{"formula": "CaGa₂O₇Sb₂", "sg": "R32", "xc": "hybrid DFT (HSE06)", "remark": "or more", "effective mass m* of electrons along the axis of largest mass from the HSE06 hybrid functional [m_e]": 50}